Calculated properties

formula & space group & functional & result \\
\hline
tetragonal Ga₂AgPdLa & I4̄m2 & r2SCAN meta-GGA & unit-cell volume 203.7 Å³; number of formula units Z 2 \\
rhombohedral ordered Sn₀.₅Ge₀.₅Pb₆ & R3m & DFT (PBEsol) & unit-cell volume (hexagonal axes, 42 atoms) 1652 Å³ \\
rhombohedral SnB₂TiO₆ & R3̄ & r2SCAN meta-GGA & unit-cell volume (hexagonal axes, Z = 3) 334.5 Å³ \\
monoclinic VSn₃Cu₈Se₄S₈ & Cm & r2SCAN meta-GGA & unit-cell volume 985.0 Å³; number of atoms in the cell 48; volume per atom 20.52 Å³ \\
trigonal ZrIn₂ZnS₅ & P3m1 & r2SCAN+rVV10 & unit-cell volume (Z = 1) 215.3 Å³ \\
trigonal Ag₃FrS₂ & P3̄m1 & LDA+SOC & unit-cell volume (6 atoms) 170.6 Å³; volume per atom 28.44 Å³ \\
orthorhombic Y₃SbTe₂ & Immm & r2SCAN+rVV10 & unit-cell volume (Z = 2) 350.2 Å³; volume per atom 29.18 Å³ \\
tetragonal AuNiTi₂ & P4mm & MACE-MPA-0 (machine-learned potential) & unit-cell volume (4 atoms) 61.06 Å³; volume per atom 15.27 Å³ \\
tetragonal In₅Ir & I4/mcm & r2SCAN meta-GGA & unit-cell volume 543.4 Å³; number of atoms in the cell 24 \\
monoclinic In₄HgMgSe₈ & Pm & r2SCAN+rVV10 & unit-cell volume 384.6 Å³; number of atoms in the cell 14; volume per atom 27.47 Å³ \\
Na3CoO4 & Pmn21 & r2SCAN meta-GGA & unit-cell volume (Z = 2) 231.4 Å³ \\
orthorhombic tetraindium tritelluride (In₄Te₃) & Pnnm & HSEsol & unit-cell volume 876.1 Å³; number of atoms in the cell 28 \\